- As1 Nb1 Te1 in Immm, No. 71: r2SCAN+rVV10 bulk modulus 101 GPa
- As4 Ba1 Pd2 Sr1 in Amm2, No. 38: DFT-r2SCAN bulk modulus 73 GPa
- demicheleite-(I) (bismuth sulfide iodide): r2SCAN+rVV10 bulk modulus 22 GPa
- Br1 Cl3 Pb4 Te2 in Cm, No. 8: rVV10 bulk modulus 25 GPa